First-principles data

Compound	Space group	Case	Theory	Remark	Result
Ni₃Al₂	P4/mmm	-	r2SCAN	-	electronic density of states at the Fermi level N(EF) 0.54 per eV per atom
Fr₂NaCmF₆	Fm3̄m	-	r2SCAN	-	energy separation to the next valence band of the same spin 0.00 eV; energy spacing ΔE between the α- and β-spin valence-band tops 2.47 eV
CoPtCu2	I-4m2	(100) surface, 7.4 Å film	SCAN+rVV10	-	WF 4.90 eV
MgO	Fm-3m	Cu migration by the interstitial mechanism, rock-salt, charge +1	HSE06	-	ΔEm for 3D migration 0.28 eV
Ca₁₁Fe₂N₁₀	Cm	-	r2SCAN	-	bandgap pressure coefficient αP -68.9 meV/GPa; calculated hydrostatic deformation potential of the gap (dE_g/dlnV) 3.97 eV; calculated rate of change of the minimum vertical gap with the natural logarithm of volume 3.97 eV; d ln M/d ln V 0.24; bulk modulus under hydrostatic loading 57.6 GPa
RbTcF6	Fm-3m	+3% biaxial strain in the (110) plane	LDA	doubtful: the average over energy may be far from the value at the Fermi level itself, and can even change the other way	DOS near EF (about ±0.2 eV) 2.049 states/eV per atom
pyrochlore KOs₂O₆	-	-	revTPSS	-	magnetic moment per atom 0.00 μ_B/atom
Y₅Ir₄Ag	P4/mmm	-	r2SCAN	-	minimum Y–Ir interatomic distance 2.92 Å; minimum Y–Ag interatomic distance 3.16 Å
Sc₂CoAl₈	P4/mmm	-	r2SCAN	-	mass density 3.364 g/cm^3; average nearest-neighbor distance 2.672 Å; unit-cell parameter a 4.093 Å; c 10.74 Å; mean bond length between the Sc site and its 12 nearest neighbours 2.891 Å
Mn₃FeSe₆	R3	-	r2SCAN	-	principal EFG component Vzz at the Fe site 2.35 ×10²¹ V/m²; quadrupole asymmetry parameter for iron 0.00
C20H14MnO10	P-1	-	r²SCAN+rVV10	-	second-order elastic constant C44 4.9 GPa; second-order elastic constant C55 12.8 GPa; second-order elastic constant C66 12.4 GPa; second-order elastic constant C14 -2.4 GPa; second-order elastic constant C15 -2.4 GPa; second-order elastic constant C16 8.7 GPa
Li2NiO2	Immm	-	HSE06	-	calculated direct gap Eg,dir 4.147 eV
BaPrAlSe₄	P2₁/m	-	r²SCAN+rVV10 shifted to the HSE06 gap	-	refractive index at 589 nm in a direction 48° from the a axis 2.57; refractive index along the b axis at 589 nm 2.57; n at 589 nm along the indicatrix axis 30° from the crystallographic c axis 2.63
ScB₃S₆	P2₁/c	-	r²SCAN+rVV10	-	magnetic moment per atom 0.00 μ_B/atom
Nb₂Pt₃S₈	Pbam	-	r²SCAN shifted to the HSE06 gap	-	refractive index n (λ → ∞) 3.45; high-frequency relative permittivity 11.9; real part of the complex refractive index at 589 nm 3.37; long-wavelength birefringence 0.198; birefringence (λ = 589 nm) 0.224; photon energy hν at the 1 per micron onset of direct absorption 1.22 eV
Fr₂RbYCl₆	Fm3̄m	-	r²SCAN+rVV10	-	electron DOS effective mass 0.40 mₑ; conduction band effective density of states Nc at 300 K 6.3e+18 cm^-3; ΔE to next CB 0.22 eV; hole effective mass 3.8 mₑ; valence-band density-of-states effective mass 12 mₑ; effective DOS Nv (T = 300 K) 1.1e+21 cm^-3